Calculated properties

We ran GGA-PBEsol on rhombohedral AuIrS₂ (#166) and found that its lowest optical phonon at the zone centre (negative if imaginary) is 78.48 cm⁻¹, its mean electronic relative permittivity is 12.51 and its long-wavelength refractive index (mean over directions) is 3.537.
We ran r²SCAN on Ag2HgGeS4 (I-42m) (-2% biaxial strain in the (001) plane) and found that its lowest optical phonon at the zone centre (negative if imaginary) is 21.27 cm⁻¹.
We ran PET-OMat-S (machine-learned potential) on HgPb2ZnTe4 (C2/m) (on the lattice of HgSn2ZnTe4) and found that its lowest optical phonon at the zone centre (negative if imaginary) is 32.86 cm⁻¹.
When FeNbO4 (Cmmm) is calculated with GGA-PBEsol (remark: not the ground state), the lowest optical phonon at the zone centre (negative if imaginary) is 67.81 cm⁻¹.
When tetragonal Fe₇Ga (#139) (biaxial ε_∥ = -1.5%, (110) plane) is calculated with r²SCAN, the lowest optical phonon at the zone centre (negative if imaginary) is 144.9 cm⁻¹.
We ran PET-OMat-S (machine-learned potential) on Ca4Ni (Pm-3m) and found that its lowest optical phonon at the zone centre (negative if imaginary) is 75.84 cm⁻¹.
When rutile GeO₂ (#136) is calculated with rigid-ion Morse (force field), the lowest optical phonon at the zone centre (negative if imaginary) is 217.8 cm⁻¹.
When rhombohedral Li₂InBiBr₆ (#148) is calculated with GGA-PBEsol, the lowest optical phonon at the zone centre (negative if imaginary) is 40.84 cm⁻¹.
We ran MACE-MPA-0 (machine-learned potential) on tetragonal TiW₄ (#87) and found that its lowest optical phonon at the zone centre (negative if imaginary) is 146.6 cm⁻¹.
When monoclinic Ag₂B₂TeS₂Se (#5) (biaxial ε_∥ = +2.4%, (001) plane) is calculated with r²SCAN, the lowest optical phonon at the zone centre (negative if imaginary) is 32.13 cm⁻¹, the mean electronic relative permittivity is 8.299 and the long-wavelength refractive index (mean over directions) is 2.881.
We ran optPBE-vdW on tetragonal Sr₂HFCl₂ (#115) and found that its lowest optical phonon at the zone centre (negative if imaginary) is 100.3 cm⁻¹.
We ran MACE-MPA-0 (machine-learned potential) on tetragonal SrAgO₂ (#123) and found that its lowest optical phonon at the zone centre (negative if imaginary) is 66.40 cm⁻¹.